According to r2SCAN with HSE06 band edges, a Si substitutional on Ga (SiGa) in rhombohedral lanthanum gallium oxide (remark: further charges may be stable) has a number of singly occupied orbitals in the +1 charge state of 0.00 and a number of singly occupied orbitals in the 0 charge state of 1.
According to r²SCAN, orthorhombic GdAsTe (space group Pnma, #62) has a cutoff MFP giving half of the total lattice thermal conductivity at 300 K by the BTE with the r2SCAN meta-GGA of 27.2 nm, a four-phonon (4ph) share of scattering among the phonons responsible for heat transport at 300 K from the Peierls–Boltzmann equation in r2SCAN of 5.4 % and an increase in κ$_L$ from natural abundance to isotopically pure at 300 K in r2SCAN of 2.22 %.